Calculated properties

Q: What does vdW-DF-cx give for cesium silver titanium sulfide (Cs2Ag2TiS4) [P42/mcm]?
A: The unit cell volume (18 atoms) is 481.0 Å³ and the volume per atom is 26.72 Å³.

Q: What does r2SCAN meta-GGA give for SrCaPb intermetallic [Pnma]?
A: The cell volume (12 atoms) is 427.8 Å³.

Task: estimate the DFT (PBE) result for Sr2SmCrTe5 [Cmc21].
Answer: volume of the conventional unit cell (36 atoms) 1227 Å³

Task: estimate the r2SCAN meta-GGA result for thulium copper silicide (TmCu2Si2) [I4/mmm].
Answer: unit cell volume (10 atoms) 151.9 Å³